First-principles data

We ran r²SCAN+rVV10 shifted to the HSE06 gap on monoclinic KPb2PuBr8 (P2/m, monoclinic) and found that its refractive index n for 589 nm light polarised at 36° to the c axis is 1.86, its n(589 nm) at 37° from the a axis is 1.89 and its n_b(589 nm) is 1.91.

When MnF3 (P321) is calculated with r²SCAN+U shifted to the HSE06 gap, the index of refraction at 589 nm for light polarized perpendicular to the c-axis is 1.83 and the n (E ∥ c, λ = 589 nm) is 1.92.

When monoclinic Ba2YNpO6 (C2/m, monoclinic) is calculated with r²SCAN shifted to the HSE06 gap, the refractive index n for 589 nm light polarised at 63° to the c axis is 2.00, the n(589 nm, E nearly ⊥ ac) is 2.00 and the n(589 nm) at 27° from the a axis is 2.01.

We ran r²SCAN+rVV10 shifted to the HSE06 gap on Cd2MnSe3 (Cc) and found that its refractive index n for 589 nm light polarised at 8° to the c axis is 2.75, its refractive index at 589 nm in a direction 31° from the b axis is 2.77 and its n(589 nm) at 32° from the a axis is 2.78.